monoclinic FeYbNaO3 [No. 12] / hybrid DFT (HSE06) / theoretical VBM–CBM gap: 2.16 eV
triclinic C8H8ClCuN2 [No. 2] / r²SCAN+rVV10 / nearest-neighbour bond length d(N–H): 1.02 Å / nearest-neighbour bond length d(H–C): 1.08 Å / nearest-neighbour bond length d(N–C): 1.33 Å / nearest-neighbour bond length d(N–Cu): 1.85 Å / nearest-neighbour bond length d(Cu–Cl): 2.09 Å
monoclinic VTa3O8 [No. 8] / r²SCAN+U / V-site Vzz: 0.80 ×10²¹ V/m² / asymmetry parameter η of the V EFG tensor: 0.71 / magnitude of the V quadrupole coupling constant: 1.00 MHz / maximum vanadium nuclear quadrupole resonance (NQR) frequency: 0.203 MHz
rhombohedral AuOF [No. 148], fluorine vacancy, Δμ from equilibrium with the host's decomposition products / r²SCAN with HSE06 band edges / formation energy in the +1 charge state with the Fermi level at the valence band maximum: -0.39 eV / formation energy in the 0 charge state with the Fermi level at the valence band maximum: 1.05 eV / formation energy in the -1 charge state with the Fermi level at the valence band maximum: 3.76 eV
tetragonal Al2MgGeN4 [No. 121], conduction electrons / r²SCAN + SOC / Seebeck coefficient α for a doping density of 1e+18/cm³ at 900 K: -595 μV/K / Seebeck coefficient α for a doping density of 1e+19/cm³ at 900 K: -400 μV/K / Seebeck coefficient α for a doping density of 1e+20/cm³ at 900 K: -226 μV/K / Seebeck coefficient α for a doping density of 1e+21/cm³ at 900 K: -88 μV/K
orthorhombic GaZn2PdSr [No. 44] / DFT (r2SCAN) / ε2^inter(3 eV): 5.8 / ε2^inter(5 eV): 5.4
φ-In2Ag [No. 140], (110) biaxial strain, ε = -4.5% / DFT (PBEsol) / wavenumber of the lowest-lying optical phonon at the Brillouin zone centre (negative if imaginary): 48.98 1/cm
tetragonal Ti3UBa4O12 [No. 139] / r²SCAN+U / Ba-site Vzz: 6.79 ×10²¹ V/m² / asymmetry parameter η of the Ba EFG tensor: 0.13 / magnitude of the Ba quadrupole coupling constant: 38.8 MHz / maximum barium nuclear quadrupole resonance (NQR) frequency: 19.4 MHz